With HSE06, we obtain for Ca3Hf2ZrBi6 [C2/m] a unit cell volume of 714.3 Å³ and a number of atoms in the cell of 24.
With r²SCAN+rVV10, we obtain for SbTe2Se6 [C2/m] a unit cell volume (18 atoms) of 492.7 Å³.
With PBE, we obtain for tetragonal PbTiO3 [P4mm] a unit cell volume of 70.28 Å³ and a number of atoms in the cell of 5.
Calculations on trigonal UBi$_{2}$O$_{6}$ [P$\bar{3}$m1] with r2SCAN yield a unit cell volume of 125.0 Å³, a number of atoms in the cell of 9 and a volume per atom of 13.89 Å³.
Calculations on Yb3Pd [Pnma] with r2SCAN yield a cell volume (16 atoms) of 448.0 Å³.
With r²SCAN+U+rVV10, we obtain for TiIrF5 [Cmmm] a unit-cell volume (Z = 16) of 1829 Å³.
With TPSS, we obtain for cubic AlN (aluminum nitride) [F$\bar{4}$3m] a conventional cell volume (Z = 4) of 84.44 Å³.
With r2SCAN, we obtain for hexagonal SrCuSi [P6$_{3}$/mmc] a unit cell volume (6 atoms) of 135.8 Å³ and a volume per atom of 22.64 Å³.
With LDA, we obtain for rhombohedral YBr$_{3}$ (yttrium bromide) [R$\bar{3}$] a unit cell volume (hexagonal axes, Z = 6) of 760.8 Å³.
With PBEsol, we obtain for monoclinic Sn$_{2}$Ge$_{3}$Se$_{5}$ [C2/m] a volume of the conventional unit cell of 466.8 Å³ and a number of atoms in the cell of 20.
Calculations on monoclinic CuMg$_{2}$InSe$_{4}$ [Cm] with r²SCAN+rVV10 yield a unit-cell volume of 402.1 Å³ and a number of formula units Z of 2.
With r²SCAN+rVV10, we obtain for monoclinic AgMo$_{2}$SbO$_{8}$ [C2/m] a unit cell volume of 624.0 Å³ and a number of atoms in the cell of 48.
With r2SCAN, we obtain for AlB2-type yttrium diboride [P6/mmm] a unit cell volume (3 atoms) of 36.44 Å³.
With PBEsol, we obtain for Ni2In-type rubidium sulfide a unit cell volume (Z = 2) of 189.7 Å³ and a volume per atom of 31.62 Å³.
With PBEsol, we obtain for white tin (tin) a conventional cell volume of 107.6 Å³ and a number of atoms in the cell of 4.
With SevenNet-l3i5+D3(BJ) (machine-learned potential), we obtain for Ru2GeSi [P21] a cell volume of 108.0 Å³, a number of atoms in the cell of 8 and a volume per atom of 13.49 Å³.
With PBEsol, we obtain for Mg2Hg2ZnTe5 [R3m] a unit cell volume (hexagonal axes) of 980.7 Å³ and a number of formula units Z of 3.
With BEEF-vdW, we obtain for orthorhombic Y$_{2}$Sc$_{2}$BiTe$_{3}$ [Cmmm] a unit cell volume of 457.4 Å³ and a number of atoms in the cell of 16.
With BEEF-vdW, we obtain for Li2SnGeSe4 [Cm] a conventional cell volume of 414.1 Å³ and a number of formula units Z of 2.
Calculations on orthorhombic C$_{6}$H$_{2}$Br$_{2}$N$_{2}$O [P2$_{1}$2$_{1}$2$_{1}$] with r²SCAN+D3(BJ)-ATM yield a unit-cell volume (Z = 4) of 738.1 Å³ and a volume per atom of 14.19 Å³.
Calculations on AcBr2F [R3m] with vdW-DF-cx yield a cell volume V (hexagonal axes) of 346.6 Å³ and a number of atoms in the cell of 12.
With MS2, we obtain for hcp holmium a conventional cell volume (2 atoms) of 60.04 Å³ and a volume per atom of 30.02 Å³.
Calculations on monoclinic Fe$_{3}$Co$_{3}$PtNi$_{5}$ [Pm] with PBEsol yield a conventional cell volume of 132.3 Å³, a number of atoms in the cell of 12 and a volume per atom of 11.02 Å³.
With r2SCAN, we obtain for SmZrSn [I4/mmm] a volume of the conventional unit cell of 327.5 Å³ and a number of formula units Z of 4.